First-principles data

At the r2SCAN+rVV10 level, monoclinic Ca2BrCl3 (space group C2/m) shows a cell volume V (24 atoms) of 677.5 Å³.
At the r2SCAN level, tetragonal LaRh4Ge6 (space group I-42m) shows a cell volume V (Z = 2) of 393.8 Å³.
At the r2SCAN level, orthorhombic Ni6SnGe3Si2 (space group Pmn2_1) shows a cell volume V (24 atoms) of 321.6 Å³.
According to LAK, TaAs (space group P-62m) has a cell volume V (6 atoms) of 123.2 Å³.
According to PBE, cubic AuCu2 (space group Fm-3m) has a cell volume V (Z = 4) of 208.0 Å³.
According to r2SCAN, orthorhombic Y2HfSi (space group Pbcm) has a cell volume V (80 atoms) of 2018 Å³ and a volume per atom of 25.22 Å³.
According to r2SCAN+U, rhombohedral Sr6Co3RuO12 (space group R32) has a cell volume V (hexagonal axes) of 847.4 Å³ and a number of formula units Z of 3.
At the r2SCAN level, trigonal NbMoSi4C6 (space group P3m1) shows a cell volume V (Z = 1) of 136.9 Å³.